Simulation summary

Crystal; Symmetry; Theory; Remark; Result
rosiaite (PbSb2O6); -; r2SCAN+rVV10; -; "cell volume V 130.7 Å³; number of atoms in the cell 9"
LiMnPO4; R-3; PET-OMat-S (machine-learned potential); not the ground state; conventional cell volume (hexagonal axes, 42 atoms) 515.9 Å³
bcc Mo; -; PBEsol; -; "unit cell volume 30.70 Å³; number of atoms in the cell 2; volume per atom 15.35 Å³"
HfTi3N4; C2/m; PBEsol; -; "unit-cell volume 316.1 Å³; number of formula units Z 4"
K2SnAs2O6; R-3m; HSE06; -; conventional cell volume (hexagonal axes, 33 atoms) 506.6 Å³
Hf2Pt3Al; R-3m; MACE-MPA-0 (machine-learned potential); -; "unit-cell volume (hexagonal axes) 306.4 Å³; number of atoms in the cell 18"
Au13Cu2; P-1; r²SCAN; -; "cell volume V (15 atoms) 252.6 Å³; volume per atom 16.84 Å³"
LiPrSb2; P4/nmm; r2SCAN+rVV10; -; "unit cell volume 207.1 Å³; number of formula units Z 2"
cotunnite-type SnCl2; -; PET-OMATPES (a learned potential that was trained on r2SCAN), at its own relaxed structure and not DFT's; -; conventional cell volume (12 atoms) 332.3 Å³
GaTiTaO6; P42nm; PBE; -; "volume of the conventional unit cell 198.8 Å³; number of formula units Z 2; volume per atom 11.04 Å³"
Fe3NiSb7As; Pm; PBE; -; "cell volume 240.6 Å³; number of atoms in the cell 12"
Ba2ZrTiS6; Fm-3m; TM; -; "volume of the conventional unit cell 940.3 Å³; number of formula units Z 4; volume per atom 23.51 Å³"